Computed values

[DFT (r2SCAN)] Sr2NCl (space group P63/mmc, hexagonal), with the lattice vectors of Ca2NCl: mean NN distance = 2.587 angstrom, Sr-site bond length averaged over the 3 nearest neighbours = 2.481 angstrom
[DFT (r2SCAN)] CuPd3Fe2 (space group P4/mmm, tetragonal), with the lattice vectors of Fe2Pd3Au: mean NN distance = 2.720 angstrom, Cu-site bond length averaged over the 12 nearest neighbours = 2.741 angstrom
[DFT (PBEsol)] Co2GdGe2 (space group I4/mmm, tetragonal), under +4.5% shear between [001] and [100]: mean NN distance = 2.434 angstrom, minimum first-shell coordination distance d_min of Gd = 3.009 angstrom, longest Gd bond length in the first coordination shell = 3.275 angstrom
[DFT (r2SCAN)] Pt2Nb (space group Immm, orthorhombic), under +3% shear between [100] and [001]: mean NN distance = 2.785 angstrom, minimum first-shell coordination distance d_min of Nb = 2.785 angstrom, longest Nb bond length in the first coordination shell = 2.860 angstrom
[DFT (r2SCAN)] VScN2 (space group R-3m, rhombohedral), with the lattice vectors of ScTiN2: mean NN distance = 2.152 angstrom, V-site bond length averaged over the 6 nearest neighbours = 2.126 angstrom
[DFT (r2SCAN)] PbTa2O6 (space group P4/mmm), +2.25% uniaxial strain along [001], other dimensions held: mean NN distance = 2.074 angstrom, minimum first-shell coordination distance d_min of Pb = 2.786 angstrom, longest Pb bond length in the first coordination shell = 2.790 angstrom
[DFT (r2SCAN)] InCu3Ba (space group I4mm, tetragonal), with the lattice vectors of BaAg3In: mean NN distance = 2.816 angstrom, mean radius of the first coordination shell around the copper site = 2.732 angstrom
[DFT (r2SCAN)] La2IrAg (space group R-3m), (11-20) surface, 6.3 Å film: mean NN distance = 2.896 angstrom, film thickness (nucleus to nucleus) = 4.538 angstrom, closest atom–atom distance = 2.739 angstrom